Simulation summary

Compound & Space group & Method & Remark & Result \\
\hline
tetragonal Zr$_{4}$CBi$_{4}$ & I4/mmm & DFT (LDA) & - & unit cell volume (Z = 2) 554.0 Å³; volume per atom 30.78 Å³ \\
orthorhombic Nb$_{3}$Pd & Cmmm & r2SCAN+rVV10 & - & unit cell volume 137.6 Å³; number of atoms in the cell 8; volume per atom 17.21 Å³ \\
α-V$_{2}$O$_{5}$ & - & HSE06+D3(BJ) & - & unit cell volume 174.6 Å³; number of formula units Z 2; volume per atom 12.47 Å³ \\
tetragonal TiNiCu & I4mm & EAM (force field) & doubtful: it relaxed to a cell whose proportions differ from the given one's by over 8% & unit cell volume (Z = 2) 81.11 Å³ \\